Within r2SCAN meta-GGA, BaZn₂Ti₂O₇ (space group Imm2) is found to have a 5p-projected electron count per Ba site in the occupied bands of 5.9, a barycentre of the filled part of the Ba 5p band referenced to the valence band edge Ev of -10.81 eV, a 3d-projected electron count per Zn site in the occupied bands of 9.9, a barycentre of the filled part of the Zn 3d band referenced to the valence band edge Ev of -4.75 eV, a 3d-projected electron count per Ti site in the occupied bands of 2.0 and a barycentre of the filled part of the Ti 3d band referenced to the valence band edge Ev of -3.35 eV.
Rh2IrInB (space group P4/mmm) was studied in r2SCAN meta-GGA, where its 5p-projected electron count per In site in the occupied bands equals 1.9, its EF-referenced center of mass of the occupied In 5p partial DOS equals -3.82 eV, its 2p-projected electron count per B site in the occupied bands equals 2.4 and its EF-referenced center of mass of the occupied B 2p partial DOS equals -5.16 eV.
Within r²SCAN+U, AcCuPuO6 (space group C2) is found to have a 3d-projected electron count per Cu site in the occupied bands of 9.2, a barycentre of the filled part of the Cu 3d band referenced to the valence band edge Ev of -3.25 eV, a 6d-projected electron count per Ac site in the occupied bands of 0.9, a barycentre of the filled part of the Ac 6d band referenced to the valence band edge Ev of -2.87 eV, a 5f-projected electron count per Ac site in the occupied bands of 0.4 and a barycentre of the filled part of the Ac 5f band referenced to the valence band edge Ev of -2.22 eV.
Within r²SCAN+rVV10, SbAt₃Br₂Cl₆ (space group P1̄) is found to have a 5s-projected electron count per Sb site in the occupied bands of 1.3, a barycentre of the filled part of the Sb 5s band referenced to the valence band edge Ev of -11.47 eV, a 5p-projected electron count per Sb site in the occupied bands of 2.2, a 6p-projected electron count per At site in the occupied bands of 4.6, a barycentre of the filled part of the At 6p band referenced to the valence band edge Ev of -2.14 eV and a 4p-projected electron count per Br site in the occupied bands of 5.2.